formula & space group & system & theory & remark & result \\
\hline
IrTaO$_4$ & I4$_1$md, tetragonal & - & r2SCAN & - & lowest zone-center optical phonon frequency (negative if imaginary) 116.4 1/cm; mean high-frequency relative permittivity 7.790; directionally averaged long-wavelength refractive index 2.791 \\
TaFe$_6$P$_4$ & P$\bar{6}$m2, hexagonal & - & r2SCAN & - & modulus of elasticity in shear 98.7 GPa; Young's modulus of elasticity 245 GPa; Poisson ratio (ν) 0.24; density 8.30 g/cm³; incompressibility K 155 GPa; elastic anisotropy (universal index) 0.04 \\
LaHfRh$_2$ & P4/mmm, tetragonal & - & r2SCAN & - & product of resistivity and electron mean free path along the least favourable axis 11.8 ×10⁻¹⁶ Ω m² \\
Ba$_2$AuP$_2$ & C2/m, monoclinic & - & r2SCAN+rVV10 & - & stiffness coefficient c$_{11}$ 97.3 GPa; stiffness coefficient c$_{12}$ 29.7 GPa; stiffness coefficient c$_{13}$ 40.8 GPa; stiffness coefficient c$_{22}$ 113 GPa; stiffness coefficient c$_{23}$ 33.5 GPa; stiffness coefficient c$_{33}$ 89.9 GPa \\
Y$_8$CN$_3$S$_3$ & R$\bar{3}$m, rhombohedral & - & r2SCAN & - & Re(ε) at 633 nm 1.6; imaginary relative permittivity (2nk) at 633 nm 4.5 \\
VWRh$_6$ & P4/mmm, tetragonal & - & r2SCAN & - & electronic density of states at the Fermi level N(E$_F$) 0.58 per eV per atom \\
PtGeTe & Pca2$_1$, orthorhombic & - & r2SCAN & - & linear pressure coefficient of E$_g$ 8.9 meV/GPa; computed derivative of the band gap with respect to ln V -1.05 eV; computed dE_g^dir/d ln V -0.24 eV; incompressibility K 118 GPa \\
Sc4As2SeS & P2/m & - & r2SCAN & - & volume 19.8 Å³ per atom \\
Cd$_3$Hg$_2$ZnTe$_6$ & Cm, monoclinic & -3% biaxial strain in the (001) plane & r2SCAN & - & ΔE vs. the undeformed cell 14.07 meV per atom; mean in-plane stress σ$_∥$ (positive = tensile) -2.143 GPa \\
NbV2Fe3 & P4/mmm & - & r2SCAN & - & wavelength of the dip in R(λ) 530 nm; reflectance R(λ$_{dip}$) 49 % \\
MoWTa2As4 & Amm2, No. 38 & - & PET-OMat-S (machine-learned potential) & - & volume 17.0 Å³ per atom \\
Y$_2$AgZn$_3$Ga$_4$ & P$\bar{4}$m2, tetragonal & Cd substituting for Zn (4-fold site), 1 in 12 & HSE06 & - & substitutional energy 0.26 eV \\
Zr$_2$PdZn & P4/mmm, tetragonal & - & r2SCAN & - & reflectance (λ = 450 nm) 43 %; reflectance (λ = 550 nm) 52 %; reflectance (λ = 633 nm) 56 %; reflectance (λ = 650 nm) 56 % \\
Pd$_8$As$_2$Te & C2/m, monoclinic & - & r2SCAN & - & stiffness coefficient c$_{44}$ 32.5 GPa; stiffness coefficient c$_{55}$ 24.9 GPa; stiffness coefficient c$_{66}$ 52.6 GPa; stiffness coefficient c$_{15}$ -13.7 GPa; stiffness coefficient c$_{25}$ 9.7 GPa; stiffness coefficient c$_{35}$ -4.5 GPa \\
monolayer ZrS2 on Cr(100) & - & - & r2SCAN+rVV10 & the sheet didn't stay whole & work of adhesion W$_{adh}$ for rigid separation 4.048 J m-2; out-of-plane spacing between the 2D layer and the electrode 1.479 angstrom; WF of the contact 4.142 eV; ΔE$_{vac}$ on adding the sheet 1.099 eV \\
LaY$_3$O$_6$ & C2, monoclinic & - & r2SCAN & - & stiffness coefficient c$_{11}$ 217 GPa; stiffness coefficient c$_{12}$ 107 GPa; stiffness coefficient c$_{13}$ 91.1 GPa; stiffness coefficient c$_{22}$ 203 GPa; stiffness coefficient c$_{23}$ 108 GPa; stiffness coefficient c$_{33}$ 218 GPa \\
Y$_2$Sc$_3$In$_4$ & Pnma, orthorhombic & - & r2SCAN & - & net magnetization 0.00 μB/atom \\
MgNi$_4$O$_8$ & R$\bar{3}$m, rhombohedral & neutral Mg monovacancy, Mg-rich & r2SCAN+U & - & formation enthalpy 8.54 eV \\
Ni7Ir3 & C2/m & - & r2SCAN & - & percentage of the positive CTE contribution offset by negative-Grüneisen modes at 300 K (r2SCAN) 0.00 %; mean linear thermal expansion coefficient at 300 K within the full quasi-harmonic approximation (r2SCAN) 9.9 ppm/K \\
(021) C$_{12}$H$_{12}$HoNaO$_{12}$ surface & C222$_1$, orthorhombic & terminated by HO (out of CHO$_2$), with O, half a plane of O, CO (out of CHO$_2$) and C$_2$H$_2$ beneath, from the bulk band edges & HSE06 & 4f levels left out & CBM depth below vacuum 3.74 eV \\
yttrium orthochromite & Pnma, orthorhombic & - & r2SCAN+U & - & volume 10.9 Å³ per atom \\
(001) Y$_2$Hf$_2$N$_3$ surface & C2/m, monoclinic & - & r2SCAN & - & vacuum work function 3.75 eV \\
melt-quenched amorphous SnO$_2$-In$_2$O$_3$-ZrO$_2$ (molar ratio 53.2:15.6:31.2) & - & - & r2SCAN+rVV10 & a learned potential made the glass & specific heat capacity in the harmonic approximation at 500 K 0.458 kJ/(kg K); specific heat capacity in the harmonic approximation at 600 K 0.473 kJ/(kg K) \\
Ni$_6$SnAs & P4/mmm, tetragonal & - & r2SCAN & - & Re(ε) at 633 nm -13; imaginary relative permittivity (2nk) at 633 nm 22 \\